r²SCAN gives hcp Ru (P63/mmc) a vibrational free energy (50 K) of 37 meV/atom, a vibrational free energy (100 K) of 35 meV/atom, a vibrational free energy (200 K) of 22 meV/atom, a vibrational free energy (298 K) of -2 meV/atom, a vibrational free energy (600 K) of -117 meV/atom and a vibrational free energy (1000 K) of -329 meV/atom.

r²SCAN predicts that topaz (Al$_2$SiO$_4$F$_2$) has a vibrational free energy (50 K) of 93 meV/atom, a vibrational free energy (100 K) of 92 meV/atom, a vibrational free energy (200 K) of 89 meV/atom, a vibrational free energy (298 K) of 79 meV/atom, a vibrational free energy (600 K) of 20 meV/atom and a vibrational free energy (1000 K) of -110 meV/atom.

r²SCAN gives orthorhombic F2 Mg1 (#60) a vibrational free energy (50 K) of 61 meV/atom, a vibrational free energy (100 K) of 60 meV/atom, a vibrational free energy (200 K) of 52 meV/atom, a vibrational free energy (298 K) of 37 meV/atom, a vibrational free energy (600 K) of -47 meV/atom and a vibrational free energy (1000 K) of -215 meV/atom.

r²SCAN predicts that BaPdIrO6 (P312) has a vibrational free energy (50 K) of 66 meV/atom, a vibrational free energy (100 K) of 63 meV/atom, a vibrational free energy (200 K) of 53 meV/atom, a vibrational free energy (298 K) of 34 meV/atom, a vibrational free energy (600 K) of -57 meV/atom and a vibrational free energy (1000 K) of -234 meV/atom.

r2SCAN+rVV10 predicts that C6H4Br2 (P21/c) has a vibrational free energy (50 K) of 182 meV/atom, a vibrational free energy (100 K) of 180 meV/atom, a vibrational free energy (200 K) of 170 meV/atom, a vibrational free energy (298 K) of 157 meV/atom, a vibrational free energy (600 K) of 94 meV/atom and a vibrational free energy (1000 K) of -29 meV/atom.

r2SCAN+rVV10 gives trigonal Gd2 I2 Sn1 (#164) a vibrational free energy (50 K) of 16 meV/atom, a vibrational free energy (100 K) of 8 meV/atom, a vibrational free energy (200 K) of -24 meV/atom, a vibrational free energy (298 K) of -67 meV/atom, a vibrational free energy (600 K) of -244 meV/atom and a vibrational free energy (1000 K) of -539 meV/atom.

r²SCAN gives orthorhombic Ba4 O10 Ru3 (#64) a vibrational free energy (50 K) of 54 meV/atom, a vibrational free energy (100 K) of 51 meV/atom, a vibrational free energy (200 K) of 38 meV/atom, a vibrational free energy (298 K) of 16 meV/atom, a vibrational free energy (600 K) of -88 meV/atom and a vibrational free energy (1000 K) of -283 meV/atom.

r²SCAN gives HoNiSb (F-43m) a vibrational free energy (50 K) of 26 meV/atom, a vibrational free energy (100 K) of 21 meV/atom, a vibrational free energy (200 K) of 0.0 meV/atom, a vibrational free energy (298 K) of -33 meV/atom, a vibrational free energy (600 K) of -176 meV/atom and a vibrational free energy (1000 K) of -427 meV/atom.

r2SCAN+rVV10 predicts that corderoite (Hg$_3$S$_2$Cl$_2$) has a vibrational free energy (50 K) of 24 meV/atom, a vibrational free energy (100 K) of 16 meV/atom, a vibrational free energy (200 K) of -12 meV/atom, a vibrational free energy (298 K) of -51 meV/atom, a vibrational free energy (600 K) of -216 meV/atom and a vibrational free energy (1000 K) of -492 meV/atom.

r2SCAN+rVV10 gives monoclinic As2 Au2 K3 Rb1 (#6) a vibrational free energy (50 K) of 17 meV/atom, a vibrational free energy (100 K) of 9 meV/atom, a vibrational free energy (200 K) of -22 meV/atom, a vibrational free energy (298 K) of -65 meV/atom, a vibrational free energy (600 K) of -242 meV/atom and a vibrational free energy (1000 K) of -535 meV/atom.

r2SCAN+rVV10 predicts that orthorhombic Br1 Dy1 S1 (#59) has a vibrational free energy (50 K) of 27 meV/atom, a vibrational free energy (100 K) of 21 meV/atom, a vibrational free energy (200 K) of -3 meV/atom, a vibrational free energy (298 K) of -37 meV/atom, a vibrational free energy (600 K) of -187 meV/atom and a vibrational free energy (1000 K) of -445 meV/atom.

r²SCAN gives orthorhombic Ag2 O3 (#43) a vibrational free energy (50 K) of 63 meV/atom, a vibrational free energy (100 K) of 61 meV/atom, a vibrational free energy (200 K) of 51 meV/atom, a vibrational free energy (298 K) of 33 meV/atom, a vibrational free energy (600 K) of -58 meV/atom and a vibrational free energy (1000 K) of -235 meV/atom.

r2SCAN+U gives triclinic Ca1 Fe2 O14 P4 (#2) a vibrational free energy (50 K) of 93 meV/atom, a vibrational free energy (100 K) of 92 meV/atom, a vibrational free energy (200 K) of 84 meV/atom, a vibrational free energy (298 K) of 71 meV/atom, a vibrational free energy (600 K) of -1 meV/atom and a vibrational free energy (1000 K) of -149 meV/atom.

r²SCAN predicts that orthorhombic Cs2 Ga1 Li3 O4 (#72) has a vibrational free energy (50 K) of 58 meV/atom, a vibrational free energy (100 K) of 55 meV/atom, a vibrational free energy (200 K) of 42 meV/atom, a vibrational free energy (298 K) of 21 meV/atom, a vibrational free energy (600 K) of -81 meV/atom and a vibrational free energy (1000 K) of -272 meV/atom.

r2SCAN+U gives orthorhombic Mn1 O6 Pt3 (#65) a vibrational free energy (50 K) of 72 meV/atom, a vibrational free energy (100 K) of 70 meV/atom, a vibrational free energy (200 K) of 62 meV/atom, a vibrational free energy (298 K) of 46 meV/atom, a vibrational free energy (600 K) of -36 meV/atom and a vibrational free energy (1000 K) of -200 meV/atom.

r2SCAN+rVV10 gives tetragonal Br5 Eu2 Rb1 (#140) a vibrational free energy (50 K) of 15 meV/atom, a vibrational free energy (100 K) of 6 meV/atom, a vibrational free energy (200 K) of -26 meV/atom, a vibrational free energy (298 K) of -70 meV/atom, a vibrational free energy (600 K) of -251 meV/atom and a vibrational free energy (1000 K) of -550 meV/atom.

r²SCAN predicts that LaRh3 (R-3m) has a vibrational free energy (50 K) of 23 meV/atom, a vibrational free energy (100 K) of 17 meV/atom, a vibrational free energy (200 K) of -7 meV/atom, a vibrational free energy (298 K) of -44 meV/atom, a vibrational free energy (600 K) of -198 meV/atom and a vibrational free energy (1000 K) of -463 meV/atom.

r²SCAN gives monoclinic Si (#12) a vibrational free energy (50 K) of 61 meV/atom, a vibrational free energy (100 K) of 60 meV/atom, a vibrational free energy (200 K) of 52 meV/atom, a vibrational free energy (298 K) of 36 meV/atom, a vibrational free energy (600 K) of -51 meV/atom and a vibrational free energy (1000 K) of -222 meV/atom.

r2SCAN+rVV10 predicts that NH4BAsO4F (Cc) has a vibrational free energy (50 K) of 174 meV/atom, a vibrational free energy (100 K) of 173 meV/atom, a vibrational free energy (200 K) of 168 meV/atom, a vibrational free energy (298 K) of 157 meV/atom, a vibrational free energy (600 K) of 101 meV/atom and a vibrational free energy (1000 K) of -16 meV/atom.

r2SCAN+rVV10 gives wurtzite-stannite Ag$_2$HgSnSe$_4$ a vibrational free energy (50 K) of 18 meV/atom, a vibrational free energy (100 K) of 9 meV/atom, a vibrational free energy (200 K) of -23 meV/atom, a vibrational free energy (298 K) of -67 meV/atom, a vibrational free energy (600 K) of -244 meV/atom and a vibrational free energy (1000 K) of -540 meV/atom.

r2SCAN+U+rVV10 gives CdMn3Br8 (R-3m) a vibrational free energy (50 K) of 20 meV/atom, a vibrational free energy (100 K) of 14 meV/atom, a vibrational free energy (200 K) of -13 meV/atom, a vibrational free energy (298 K) of -52 meV/atom, a vibrational free energy (600 K) of -214 meV/atom and a vibrational free energy (1000 K) of -490 meV/atom.

r2SCAN+U predicts that monoclinic U$_2$(C$_2$O$_4$)F$_6$·2H$_2$O (#15) has a vibrational free energy (50 K) of 125 meV/atom, a vibrational free energy (100 K) of 123 meV/atom, a vibrational free energy (200 K) of 114 meV/atom, a vibrational free energy (298 K) of 98 meV/atom, a vibrational free energy (600 K) of 19 meV/atom and a vibrational free energy (1000 K) of -134 meV/atom.

r²SCAN gives monoclinic Ag1 In1 Mg2 S4 (#8) a vibrational free energy (50 K) of 38 meV/atom, a vibrational free energy (100 K) of 33 meV/atom, a vibrational free energy (200 K) of 15 meV/atom, a vibrational free energy (298 K) of -14 meV/atom, a vibrational free energy (600 K) of -142 meV/atom and a vibrational free energy (1000 K) of -372 meV/atom.

r2SCAN+rVV10 gives monoclinic Br2 Cl2 U1 (#12) a vibrational free energy (50 K) of 22 meV/atom, a vibrational free energy (100 K) of 15 meV/atom, a vibrational free energy (200 K) of -13 meV/atom, a vibrational free energy (298 K) of -53 meV/atom, a vibrational free energy (600 K) of -217 meV/atom and a vibrational free energy (1000 K) of -495 meV/atom.